DFT results

rhombohedral Cu₃PdNi₄ [R-3m, rhombohedral]
functional: PBEsol+DMFT
linear specific heat coefficient γ: 72.264 mJ/(mol K²)